DFT results

formula, symmetry, functional, remark, formation enthalpy [eV atom⁻¹], experiment
MnAg2Ga, #123, r2SCAN meta-GGA, doubtful: it includes the strain energy of another functional's geometry, 0.00, -
YIn4N5, #4, r2SCAN meta-GGA, -, -0.42, -
Zn2ScNO2, #36, DFT-LDA, doubtful: it includes the strain energy of another functional's geometry, -1.88, -
ZrPt2S3Se3, P3m1, vdW-DF, -, -0.80, -
Fe2Pd5Pt5, #12, r2SCAN meta-GGA, -, -0.19, -
NaCeP2Se6, #14, revPBE+D3, -, -0.75, -
Y3Ru2Ir, #123, r2SCAN meta-GGA, -, -0.49, -
Ba2ZnO3, #15, r2SCAN meta-GGA, -, -2.41, -
La3CuSe6, #11, r²SCAN+rVV10, -, -1.84, -
Hf2Mo3N4, P-3m1, GGA-PBEsol, -, -0.98, -
MnPt2Zn, I4/mmm, r2SCAN meta-GGA, -, -0.70, -
SnP2, #65, r2SCAN meta-GGA, -, 0.04, -
Sc3Au2Al2Zn2, #8, optB88-vdW, doubtful: it includes the strain energy of another functional's geometry, -0.63, -
Mg2ZnO3, #36, r2SCAN meta-GGA, -, -2.46, -
Fe3Al2Si4, #63, revTPSS, -, -0.49, -
ordered Sr0.5Ca0.5P, #189, r²SCAN+rVV10, -, -1.28, -
SbSiTe3, #148, r²SCAN+D4, -, -0.14, -
In2GaP3, #146, SCAN, doubtful: it includes the strain energy of another functional's geometry, -0.34, -
ScNi4Au, #216, HSE06 hybrid DFT, doubtful: it includes the strain energy of another functional's geometry, -0.34, -
Sc2OsAu, #123, OFR2, -, -0.71, -
InTiZnGa, #47, r2SCAN meta-GGA, -, -0.26, -
MgAsS2Br, C2/m, r²SCAN+rVV10, -, -0.92, -
ordered InSb0.5As0.5, #122, r²SCAN+rVV10, -, -0.27, -
α-La2S3, -, PBE+D3, -, -2.30, "formation enthalpy = -1184.1 kJ/mol (rhomb, 298 K)"